First-principles data

crystal, symmetry, case, theory, remark, result
GdS2, "P4/nmm, No. 129", -, GGA-PBE, -, average volume per atom 20 Å³ per atom
Rb3Ag3P2, "R-3m, No. 166", temperature: 300, r²SCAN, -, maximum directional lattice thermal conductivity at 300 K from the Boltzmann transport equation with r2SCAN 0.76 W/m·K; direction-averaged phonon thermal conductivity of the isotopically pure crystal at 300 K from the Boltzmann transport equation with r2SCAN 0.75 W/m·K; r2SCAN average phonon linewidth-to-frequency ratio at 300 K 3.6 %; r2SCAN coherence fraction κC/(κP + κC) at 300 K 14 %; r2SCAN BTE 4ph share of heat-carrying phonon scattering at T = 300 K 22 %; phonon MFP at 50% of cumulative κL at 300 K from the Boltzmann transport equation with r2SCAN 8.5 nm
Ba2Zn2As2O, C2/m, -, derived from G0W0@r²SCAN (with r²SCAN's spin-orbit coupling added), -, theoretical absolute offset from 1.7 eV of the G₀W₀ energy gap Eg including spin-orbit interaction 0.08 eV
LiBeAs, P4/nmm, -, HSE, -, theoretical band gap 1.6 eV
Ca2NiH6, Fm-3m, -, r²SCAN, -, ρ_calc 2.80 g cm⁻³; energy relative to competing phases 26 meV/atom; cohesive energy per atom 3.06 eV atom⁻¹; DOS(EF) 0.02 per eV per atom
perovskite DyGaO3, -, -, HSE, -, average volume per atom 11 Å³ per atom
4H-ZnS, "P6_3mc, No. 186", "gold substituting for zinc (site 1 of 2), with 6.25% gold", GGA-PBEsol, -, unit-cell parameter a 3.785 Å; unit-cell edge length c 12.49 Å; ⟨d⟩ from the doped site to its 4 NNs 2.421 Å; atomic volume change ΔΩ/Ω0 0.679 %
TiRh2In, "Fm-3m, No. 225", -, rev-vdW-DF2, doubtful: it includes the strain energy of another functional's geometry, ΔHf -0.6 eV atom⁻¹
TmIrPt, Imma, -, GGA-PBE, 4f moments left out, magnetic moment 0.0 μB per atom
ordered Cs0.5Li0.5ReO4, "P-3m1, No. 164", -, r²SCAN, -, ρ_calc 4.63 g cm⁻³; cohesive energy per atom 5.35 eV atom⁻¹
Li7Sn, Fm-3m, -, r²SCAN, -, ρ_calc 1.83 g cm⁻³; cohesive energy per atom 1.96 eV atom⁻¹; DOS(EF) 0.36 per eV per atom
CrTiN2, "I4_1/amd, No. 141", -, r²SCAN, -, ΔHf -1.4 eV atom⁻¹